MgPtPd2 (P4/mmm), (001) plane strained biaxially by +2%
functional: vdW-DF-cx
remark: without LO-TO splitting
highest Γ-point phonon frequency: 278 cm-1

Ti3Co2Cu (P-3m1)
functional: MACE-MPA-0 (machine-learned potential)
remark: without LO-TO splitting
highest Γ-point phonon frequency: 262 cm-1

rocksalt magnesium oxide, magnesium monovacancy adjacent to a magnesium monovacancy
functional: HSE06
remark: the host may rearrange around v_Mg–v_Mg(+1); a lower state of v_Mg–v_Mg(+1) may be missing
E_b for Fermi energy at the valence band edge (> 0 is attractive): 0.86 eV

KI4 (P1)
functional: r²SCAN+rVV10
imaginary part of the interband dielectric function at 0.5 eV: 0.72
imaginary part of the interband dielectric function at 0.75 eV: 0.69
imaginary part of the interband dielectric function at 1 eV: 1.0
imaginary part of the interband dielectric function at 1.25 eV: 1.1
imaginary part of the interband dielectric function at 1.5 eV: 1.2
imaginary part of the interband dielectric function at 2 eV: 1.7